DFT-HSE06 gives MoN2F4 (space group P-1, no. 2) a highest spin magnetic moment among all atomic sites of 1.215 μB.
DFT-r2SCAN gives PdTeSe (space group Pmn21, no. 31) a color coordinate L* of 75, a CIELAB a* of 2, a CIELAB b* of 13 and a chroma C* of 13.
DFT-r2SCAN predicts that CrCo3Ni2 (space group C2/m) has an EFG V_zz (Cr) of -0.57 ×10²¹ V/m², a Cr quadrupolar asymmetry parameter η_Q of 0.59, a magnitude of e²qQ/h at the Cr site of 2.08 MHz and a highest-frequency Cr NQR line of 1.10 MHz.
r2SCAN+rVV10 with HSE06 band edges gives Se-site N in Sr5SeS4 (space group C2/m, no. 12) a ZPL energy for hole capture by the -1 charge state of 1.68 eV, a Franck-Condon shift d_FC for capture of a hole by a center of charge -1 of 0.76 eV, an average vibrational quantum for hole capture by a center of charge -1 of 21 meV, a lower-bound estimate of the Huang–Rhys parameter S for hole trapping in charge state -1 of 36.5, a classical NMP hole-capture barrier (initial charge state -1) of 0.28 eV and an emission peak energy for radiative hole capture in charge state -1 of 0.92 eV.
r2SCAN+rVV10 predicts that Pr4As3 (space group I-43d, no. 220) has an ε_2^inter(3 eV) of 9.8 and an ε_2^inter(5 eV) of 9.8.
optB86b-vdW predicts that InGeTe (space group R-3m, no. 166) has a ρ of 5.54 g/cm^3, an E_compound − E_competing phases of 33 meV per atom and a density of states at the Fermi level of 0.03 per eV per atom.
DFT-r2SCAN predicts that Ni2Pt8Ge (space group C2/m, no. 12) has an ω_p of 3.36 eV, an rms Fermi velocity ⟨v_F²⟩^(1/2) of 2.95 ×10⁵ m/s, a resistivity–mean free path product (ρλ) of 15.2 ×10⁻¹⁶ Ω m², a lowest Drude plasma frequency of 3.25 eV, a plasma frequency along the direction where it is highest of 3.54 eV and a ρλ along the most favorable axis of 14.2 ×10⁻¹⁶ Ω m².
r2SCAN+U+rVV10 shifted to the HSE06 gap predicts that Tl2HgMnCl6 (space group C2/m, no. 12) has a calculated blueshift of the absorption onset from the bandgap of 0.81 eV, an absorption threshold for vertical transitions at α = 10 μm⁻¹ of 3.61 eV, a direct absorption coefficient at 589 nm of 0.00 per μm and an ideal solar conversion efficiency of a 0.5 micron thick PV cell without phonon-assisted absorption of 4.3 %.
r2SCAN + spin-orbit coupling predicts that Co2Ni6Rh (space group C2/m) has a spin magnetisation of 1.08 T.
DFT-r2SCAN predicts that TiV6Mn2 (space group C2/m, no. 12) has an elastic tensor component C11 of 332 GPa, an elastic tensor component C12 of 122 GPa, an elastic tensor component C13 of 153 GPa, an elastic tensor component C22 of 365 GPa, an elastic tensor component C23 of 141 GPa and an elastic tensor component C33 of 315 GPa.
DFT-r2SCAN predicts that Eu2RuRh4B4 (space group Fmmm, no. 69) has a PDOS(E_F) of europium 5d orbitals per eV per atom of Eu of 0.19, a PDOS(E_F) of europium 4f orbitals per eV per atom of Eu of 1.68, a PDOS(E_F) of ruthenium 4d orbitals per eV per atom of Ru of 0.67, a PDOS(E_F) of rhodium 4d orbitals per eV per atom of Rh of 0.35 and a PDOS(E_F) of boron 2p orbitals per eV per atom of B of 0.21.
DFT-r2SCAN predicts that GdAuSe2 (space group P-421m, no. 113) has an EFG V_zz (Gd) of -6.51 ×10²¹ V/m², a Gd quadrupolar asymmetry parameter η_Q of 0.65, a magnitude of e²qQ/h at the Gd site of 200 MHz, a highest-frequency Gd NQR line of 107 MHz, an EFG V_zz (Se) of 18.7 ×10²¹ V/m² and a Se quadrupolar asymmetry parameter η_Q of 0.81.